HSE run on YPb2 (Cmcm) finished: volume of the unit cell = 340.0 Å³, number of atoms in the cell = 12
r2SCAN+rVV10 run on C5H6NO7V3 (P2_1) finished: cell volume = 485.3 Å³, number of formula units Z = 2
SevenNet-0 (machine-learned potential) run on CuAsTe2 (P-4m2) finished: volume of the unit cell = 114.3 Å³, number of formula units Z = 1
GGA-PBEsol run on InAl2GaP3Sb (Pm) finished: conventional cell volume = 188.6 Å³, number of formula units Z = 1
WC run on LaPdP (P6_3/mmc) finished: unit cell volume (6 atoms) = 124.4 Å³, volume per atom = 20.73 Å³
GGA-PBEsol run on TaAlW6 (P4/mmm) finished: volume of the conventional unit cell = 126.2 Å³, number of atoms in the cell = 8, volume per atom = 15.77 Å³
HISS run on Pt4Au (I4/m) (remark: doubtful: it relaxed to a cell whose proportions differ from the given one's by over 8%) finished: unit-cell volume (10 atoms) = 155.4 Å³
r²SCAN run on Be2CO4 (I-42d) finished: cell volume = 192.9 Å³, number of formula units Z = 4